Computed values

DFT (r2SCAN) run on orthorhombic NaCu2SnF8 (space group No. 65) finished: heat of formation = -2.3 eV per atom
r2SCAN+rVV10 run on hexagonal LaAuBi (space group No. 194) finished: heat of formation = -1.0 eV per atom
DFT (r2SCAN) run on tetragonal Fe4Pd15Te (space group No. 123) finished: heat of formation = -0.2 eV per atom
DFT (r2SCAN) run on rhombohedral ordered Mg0.5Zn0.5TiPt2 (space group No. 166) finished: heat of formation = -0.9 eV per atom
SevenNet-l3i5 (machine-learned potential) run on tetragonal YLuLa6O2 (space group No. 123), (1,1) superlattice finished: heat of formation = -1.1 eV per atom
DFT (LDA) run on Ta2MoSi6 (space group C222) finished: heat of formation = -0.5 eV per atom
r2SCAN+rVV10 run on monoclinic DyAg(C2O4)(SO4)·H2O (space group No. 12) finished: heat of formation = -1.7 eV per atom
RPA@r2SCAN run on rhombohedral AlAgF6 (space group No. 148) (remark: doubtful: a missing or small moment may come from starting with too little spin, or none) finished: heat of formation = -2.2 eV per atom
BEEF-vdW, with its ensemble's spread run on tetragonal HfAu2 (space group No. 139) finished: heat of formation = -0.5 eV per atom
r2SCAN+U run on rhombohedral CeTaV2O6 (space group No. 146) finished: heat of formation = -3.0 eV per atom
PET-MAD-S 1.6 (machine-learned potential) run on tetragonal Pd5AuP (space group No. 123) finished: heat of formation = -0.3 eV per atom
TPSS run on ZrIr2As2 (space group I4/mmm) (remark: doubtful: it includes the strain energy of another functional's geometry) finished: heat of formation = -0.2 eV per atom
DFT (r2SCAN) run on tetragonal Sr2Cu2SeSF2 (space group No. 99) finished: heat of formation = -2.3 eV per atom
DFT (r2SCAN) run on NbTcGa2Al8 (space group P312) finished: heat of formation = -0.3 eV per atom
DFT (r2SCAN) run on tetragonal Gd2Sc2Tl2O (space group No. 139) finished: heat of formation = -1.3 eV per atom
DFT (r2SCAN) run on orthorhombic Ca3LaMg2 (space group No. 26) finished: heat of formation = 0.0 eV per atom
r2SCAN+SOC run on tetragonal ordered Mg0.5Zn1.5LaAl2 (space group No. 115) finished: heat of formation = -0.4 eV per atom
r2SCAN+D4 run on hexagonal ordered WSe0.5S1.5 (space group No. 194) finished: heat of formation = -0.8 eV per atom
DFT (r2SCAN) run on monoclinic Mg12Pd5Ga2 (space group No. 12) finished: heat of formation = -0.4 eV per atom
DFT (r2SCAN) run on hexagonal ThIrAlH2 (space group No. 194) finished: heat of formation = -0.7 eV per atom
r2SCAN+rVV10 run on AgInTeS (space group I212121) finished: heat of formation = -0.4 eV per atom
DFT (PBEsol) run on monoclinic ordered MgPt5As1.5P0.5 (space group No. 5) finished: heat of formation = -0.3 eV per atom
DFT (r2SCAN) run on Lu0.125Sc0.875VO4 (space group I41/amd), random alloy finished: heat of formation = -3.1 eV per atom
DFT (r2SCAN) run on Ti0.75Zr0.25Si2 (space group No. 63), randomly substituted solid solution finished: heat of formation = -0.6 eV per atom